Calculated properties

formula; space group; system; theory; remark; result
Pt5Mn; P4/mmm, #123; -; DFT-r2SCAN; not the ground state; formation energy -0.3 eV per atom
Cu2ZnGa; Pmmn, #59; -; DFT-r2SCAN; -; "electrons per atom (filled shells, Ga 4p) 3.2; band centre from the Fermi level (filled shells, Ga 4p) -4.01 eV"
MoRh2; Cmcm, #63; on the lattice of MoPd2; DFT-HSE06; -; density of states within about 0.2 eV of the Fermi level 0.658 states/eV per atom
SiN1.333 glass; -; Cl(N); DFT-HSE06; "this method missed its lab check in oxides; a learned potential made the glass; only 3 of 6 sites gave a value"; standard deviation over sites of the vertical level above valence band (charge +1 to +2) 0.34 eV
monoclinic HfO2; P21/c; Ca on Hf's site next to Ti on Hf's site; DFT-HSE06; -; "binding energy (positive if they attract) (Ca_Hf(-2) + Ti_Hf(0) → Ca_Hf–Ti_Hf(-2)) 0.35 eV; binding energy (positive if they attract) (Ca_Hf(-2) + Ti_Hf(-1) → Ca_Hf–Ti_Hf(-3)) -0.31 eV"
Sr2Pd7Al12; P-6, #174; -; DFT-r2SCAN; -; "wavelength (dip in reflectance) 480 nm; reflectance (dip in reflectance) 47 %"
Pd3Ge; Pm-3m, #221; -; DFT-r2SCAN; -; "density 11.01 g/cm³; mean distance to the nearest neighbour 2.754 Å; lattice constant a 3.895 Å; mean distance from the Ge site to its 12 nearest neighbours 2.754 Å"
FeF2; Pbcn; -; DFT-HSE06; -; theoretical least direct gap 3.52 eV
Ni3PdCd8; Pm-3m, #221; -; DFT-PBEsol; doubtful; density of states within about 0.4 eV of the Fermi level 0.450 states/eV per atom
IrB; Cmcm; -; DFT-HSE06; -; density of states within about 0.2 eV of the Fermi level 0.133 states/eV per atom
LaZrGe; P4/nmm, #129; neutral V(La), 24-atom cell; DFT (LDA); -; density of states within about 0.4 eV of the Fermi level 1.186 states/eV per atom
Sn2HfF8; -; sheet; r2SCAN+D3(BJ); -; ionization energy 6.7 eV
SrV3O7(101) slab; Pmmn, #59; outermost layer O (out of VO), subsurface 2 O, Sr, V (out of VO) and 2 O; r2SCAN+U; -; surface energy 0.7 J/m²
BaAgAuS2; Cmme; -; DFT-r2SCAN; -; "hole mass (along a) 0.23 m_e; hole mass (along b) 0.46 m_e; hole mass (along c) 1.4 m_e"
double perovskite La2MnNiO6(010) slab; P21/c, #14; 5.4 Å film; r2SCAN+rVV10; -; surface electron affinity 4.7 eV
Rb2PdCd2Cl8; C2/m, #12; -; optB86b-vdW; doubtful: it includes the strain energy of another functional's geometry; formation energy -1.4 eV per atom
orthorhombic ScAlN2(100) [wurtzite (11-20)] on orthorhombic Mg2SiO4(100); -; -; r2SCAN+rVV10; -; "work of separation 1.45 J/m²; shortest distance across 2.04 Å; interface dipole 0.767 eV"
SrHgF4; P4/mmm, #123; 1 + 1 superlattice; DFT-PBEsol; doubtful; hole mass (harmonic mean over directions) 2.213 m_e
Na3LaNp2Se6; C2/m; -; r2SCAN+rVV10 shifted to the HSE06 gap; -; "refractive index at long wavelengths 2.48; electronic permittivity 6.17; refractive index at 589 nm 2.96; birefringence at long wavelengths 0.337; birefringence at 589 nm 0.819; onset of direct absorption at 1 per μm 1.93 eV"
LaMgON; Pca21, #29; -; DFT-r2SCAN; -; highest polar longitudinal frequency 658 cm-1
Rb2Ti2Se5; C2/c, #15; -; r2SCAN+rVV10; -; "energy above hull 31 meV/atom; cohesive energy 4.16 eV/atom; density 4.30 g/cm³"
ZrCo4Au; F-43m, #216; -; DFT-r2SCAN; -; "reflectance (450 nm) 53 %; reflectance (550 nm) 53 %; reflectance (633 nm) 57 %; reflectance (650 nm) 57 %"
SrPtP2O7; Imma, #74; -; DFT-r2SCAN; -; "electrons per atom (filled shells, Pt 5d) 8.4; band centre from the valence band top (filled shells, Pt 5d) -3.34 eV; electrons per atom (filled shells, P 3p) 1.0; band centre from the valence band top (filled shells, P 3p) -8.19 eV; electrons per atom (filled shells, O 2p) 4.9; band centre from the valence band top (filled shells, O 2p) -6.06 eV"
amorphous As49Te30Se21; -; -; r2SCAN+rVV10; a learned potential made the glass; "electronic dielectric constant 13.1; static dielectric constant 20.1"